* CaY2 (space group P-3m1): DFT (r2SCAN) (ρλ)_max (worst transport axis) 331 ×10⁻¹⁶ Ω m²
* La2PdSi3 (space group Fmmm): DFT (r2SCAN) spectral position of the reflectivity minimum 440 nm, reflectance R(λ_dip) 43 %